DFT results

With r2SCAN+U+rVV10, we obtain for Cl6 Cs2 Mo1 [Fm3̄m] a bulk modulus of 16 GPa.